r2SCAN+U run on Sr₂NiRuO₆ (P4/mnc) finished: strontium 4d density of states at the Fermi energy per eV per strontium atom = 0.067, nickel 3d density of states at the Fermi energy per eV per nickel atom = 0.080, ruthenium 4d density of states at the Fermi energy per eV per ruthenium atom = 1.69, oxygen 2p density of states at the Fermi energy per eV per oxygen atom = 0.43
r²SCAN run on Sc₃Cu₄Sn₂ (P6̄2m) finished: scandium 3d density of states at the Fermi energy per eV per scandium atom = 1.05, copper 3d density of states at the Fermi energy per eV per copper atom = 0.16, tin 5s density of states at the Fermi energy per eV per tin atom = 0.015, tin 5p density of states at the Fermi energy per eV per tin atom = 0.33
r²SCAN run on CoMnS₄ (P2₁/c) finished: cobalt 3d density of states at the Fermi energy per eV per cobalt atom = 0.96, manganese 3d density of states at the Fermi energy per eV per manganese atom = 0.095, sulfur 3p density of states at the Fermi energy per eV per sulfur atom = 0.081
r²SCAN run on Y₂Rh₃CuGe₄ (P4̄m2) finished: yttrium 4d density of states at the Fermi energy per eV per yttrium atom = 0.72, rhodium 4d density of states at the Fermi energy per eV per rhodium atom = 0.60, copper 3d density of states at the Fermi energy per eV per copper atom = 0.17, germanium 4s density of states at the Fermi energy per eV per germanium atom = 0.035, germanium 4p density of states at the Fermi energy per eV per germanium atom = 0.39
r²SCAN run on Sr₂YCu₄O₈ (Cmmm) finished: strontium 4d density of states at the Fermi energy per eV per strontium atom = 0.011, yttrium 4d density of states at the Fermi energy per eV per yttrium atom = 0.008, copper 3d density of states at the Fermi energy per eV per copper atom = 0.29, oxygen 2p density of states at the Fermi energy per eV per oxygen atom = 0.14
r²SCAN run on CaScPt₂Zn₂ (P3̄m1) finished: calcium 3d density of states at the Fermi energy per eV per calcium atom = 0.47, scandium 3d density of states at the Fermi energy per eV per scandium atom = 1.25, platinum 5d density of states at the Fermi energy per eV per platinum atom = 0.19, zinc 3d density of states at the Fermi energy per eV per zinc atom = 0.008
r²SCAN run on Hf₃CoRh₂ (P4/mmm) finished: hafnium 5d density of states at the Fermi energy per eV per hafnium atom = 0.60, cobalt 3d density of states at the Fermi energy per eV per cobalt atom = 0.20, rhodium 4d density of states at the Fermi energy per eV per rhodium atom = 0.50
r²SCAN run on Mn3Au7 (C2/m) finished: manganese 3d density of states at the Fermi energy per eV per manganese atom = 0.32, gold 5d density of states at the Fermi energy per eV per gold atom = 0.089
r2SCAN+rVV10 run on Nb₅S₈ (P312) finished: niobium 4d density of states at the Fermi energy per eV per niobium atom = 0.54, sulfur 3p density of states at the Fermi energy per eV per sulfur atom = 0.095
r²SCAN run on MnNiRuZn (P4mm) finished: manganese 3d density of states at the Fermi energy per eV per manganese atom = 0.48, nickel 3d density of states at the Fermi energy per eV per nickel atom = 0.43, ruthenium 4d density of states at the Fermi energy per eV per ruthenium atom = 1.25, zinc 3d density of states at the Fermi energy per eV per zinc atom = 0.017
r²SCAN run on Sc5ZrPd6 (Immm) finished: scandium 3d density of states at the Fermi energy per eV per scandium atom = 0.81, zirconium 4d density of states at the Fermi energy per eV per zirconium atom = 1.19, palladium 4d density of states at the Fermi energy per eV per palladium atom = 0.22
r²SCAN run on SrCrMnP₂ (I4̄m2) finished: strontium 4d density of states at the Fermi energy per eV per strontium atom = 0.064, chromium 3d density of states at the Fermi energy per eV per chromium atom = 0.48, manganese 3d density of states at the Fermi energy per eV per manganese atom = 0.23, phosphorus 3p density of states at the Fermi energy per eV per phosphorus atom = 0.18
r²SCAN run on plutonium monoselenide (PuSe) (R3̄m) finished: plutonium 6d density of states at the Fermi energy per eV per plutonium atom = 0.086, plutonium 5f density of states at the Fermi energy per eV per plutonium atom = 1.24, selenium 4p density of states at the Fermi energy per eV per selenium atom = 0.062
r²SCAN run on BaMgIn11 (C2/m) finished: barium 5d density of states at the Fermi energy per eV per barium atom = 0.40, indium 5s density of states at the Fermi energy per eV per indium atom = 0.12, indium 5p density of states at the Fermi energy per eV per indium atom = 0.30
r²SCAN run on LaY₂Ag (P4/mmm) finished: lanthanum 5d density of states at the Fermi energy per eV per lanthanum atom = 1.33, lanthanum 4f density of states at the Fermi energy per eV per lanthanum atom = 0.13, yttrium 4d density of states at the Fermi energy per eV per yttrium atom = 1.24, silver 4d density of states at the Fermi energy per eV per silver atom = 0.11
r²SCAN run on ThIrIn₅ (P4/mmm) finished: thorium 6d density of states at the Fermi energy per eV per thorium atom = 0.52, thorium 5f density of states at the Fermi energy per eV per thorium atom = 0.67, iridium 5d density of states at the Fermi energy per eV per iridium atom = 0.41, indium 5s density of states at the Fermi energy per eV per indium atom = 0.077, indium 5p density of states at the Fermi energy per eV per indium atom = 0.31
r2SCAN+rVV10 run on La₃Bi₂Sb (Immm) finished: lanthanum 5d density of states at the Fermi energy per eV per lanthanum atom = 0.071, lanthanum 4f density of states at the Fermi energy per eV per lanthanum atom = 0.019, bismuth 6s density of states at the Fermi energy per eV per bismuth atom = 0.00, bismuth 6p density of states at the Fermi energy per eV per bismuth atom = 0.067, antimony 5s density of states at the Fermi energy per eV per antimony atom = 0.00, antimony 5p density of states at the Fermi energy per eV per antimony atom = 0.054
r²SCAN run on Ba₂Pd₄GaAs₃ (P4̄m2) finished: barium 5d density of states at the Fermi energy per eV per barium atom = 0.52, palladium 4d density of states at the Fermi energy per eV per palladium atom = 0.44, gallium 4s density of states at the Fermi energy per eV per gallium atom = 0.13, gallium 4p density of states at the Fermi energy per eV per gallium atom = 0.72, arsenic 4s density of states at the Fermi energy per eV per arsenic atom = 0.049, arsenic 4p density of states at the Fermi energy per eV per arsenic atom = 0.66
r²SCAN run on ZnGaAl₆ (P4/mmm) finished: zinc 3d density of states at the Fermi energy per eV per zinc atom = 0.017, gallium 4s density of states at the Fermi energy per eV per gallium atom = 0.093, gallium 4p density of states at the Fermi energy per eV per gallium atom = 0.23, aluminum 3p density of states at the Fermi energy per eV per aluminum atom = 0.22
r²SCAN run on Au₆Zn₈Ge (R3̄) finished: gold 5d density of states at the Fermi energy per eV per gold atom = 0.053, zinc 3d density of states at the Fermi energy per eV per zinc atom = 0.005, germanium 4s density of states at the Fermi energy per eV per germanium atom = 0.047, germanium 4p density of states at the Fermi energy per eV per germanium atom = 0.48
r²SCAN run on Sr3InGe3 (C2/m) finished: strontium 4d density of states at the Fermi energy per eV per strontium atom = 0.19, indium 5s density of states at the Fermi energy per eV per indium atom = 0.039, indium 5p density of states at the Fermi energy per eV per indium atom = 0.12, germanium 4s density of states at the Fermi energy per eV per germanium atom = 0.018, germanium 4p density of states at the Fermi energy per eV per germanium atom = 0.12
r²SCAN run on TaAlGe (Fdd2) finished: tantalum 5d density of states at the Fermi energy per eV per tantalum atom = 0.59, aluminum 3p density of states at the Fermi energy per eV per aluminum atom = 0.084, germanium 4s density of states at the Fermi energy per eV per germanium atom = 0.010, germanium 4p density of states at the Fermi energy per eV per germanium atom = 0.11
r2SCAN+rVV10 run on La₄YTe₇ (Cm) finished: lanthanum 5d density of states at the Fermi energy per eV per lanthanum atom = 0.31, lanthanum 4f density of states at the Fermi energy per eV per lanthanum atom = 0.057, yttrium 4d density of states at the Fermi energy per eV per yttrium atom = 0.30, tellurium 5s density of states at the Fermi energy per eV per tellurium atom = 0.001, tellurium 5p density of states at the Fermi energy per eV per tellurium atom = 0.022
r²SCAN run on Zr₂IrZn (Amm2) finished: zirconium 4d density of states at the Fermi energy per eV per zirconium atom = 0.84, iridium 5d density of states at the Fermi energy per eV per iridium atom = 0.22, zinc 3d density of states at the Fermi energy per eV per zinc atom = 0.020
r²SCAN run on Pd₆CuAs (I4/mmm) finished: palladium 4d density of states at the Fermi energy per eV per palladium atom = 0.51, copper 3d density of states at the Fermi energy per eV per copper atom = 0.11, arsenic 4s density of states at the Fermi energy per eV per arsenic atom = 0.10, arsenic 4p density of states at the Fermi energy per eV per arsenic atom = 0.39
r²SCAN run on CaYRu2Si4 (Pm) finished: calcium 3d density of states at the Fermi energy per eV per calcium atom = 0.24, yttrium 4d density of states at the Fermi energy per eV per yttrium atom = 0.49, ruthenium 4d density of states at the Fermi energy per eV per ruthenium atom = 0.44, silicon 3p density of states at the Fermi energy per eV per silicon atom = 0.17
r²SCAN run on Zr₆PdAl (I4/mmm) finished: zirconium 4d density of states at the Fermi energy per eV per zirconium atom = 0.85, palladium 4d density of states at the Fermi energy per eV per palladium atom = 0.19, aluminum 3p density of states at the Fermi energy per eV per aluminum atom = 0.49
r²SCAN run on Pt₂Cu₃Zn₄ (C2/m) finished: platinum 5d density of states at the Fermi energy per eV per platinum atom = 0.18, copper 3d density of states at the Fermi energy per eV per copper atom = 0.076, zinc 3d density of states at the Fermi energy per eV per zinc atom = 0.007
r²SCAN run on ZrMn₆Sn₆ (P6/mmm) finished: zirconium 4d density of states at the Fermi energy per eV per zirconium atom = 0.75, manganese 3d density of states at the Fermi energy per eV per manganese atom = 1.07, tin 5s density of states at the Fermi energy per eV per tin atom = 0.046, tin 5p density of states at the Fermi energy per eV per tin atom = 0.25
r²SCAN run on SrAuSn₂ (P2₁/m) finished: strontium 4d density of states at the Fermi energy per eV per strontium atom = 0.26, gold 5d density of states at the Fermi energy per eV per gold atom = 0.087, tin 5s density of states at the Fermi energy per eV per tin atom = 0.054, tin 5p density of states at the Fermi energy per eV per tin atom = 0.32
r²SCAN run on PdCuAg₁₄ (Amm2) finished: palladium 4d density of states at the Fermi energy per eV per palladium atom = 0.26, copper 3d density of states at the Fermi energy per eV per copper atom = 0.10, silver 4d density of states at the Fermi energy per eV per silver atom = 0.043
r2SCAN+rVV10 run on AuSn₃Se₂ (I4/mmm) finished: gold 5d density of states at the Fermi energy per eV per gold atom = 0.076, tin 5s density of states at the Fermi energy per eV per tin atom = 0.073, tin 5p density of states at the Fermi energy per eV per tin atom = 0.32, selenium 4p density of states at the Fermi energy per eV per selenium atom = 0.12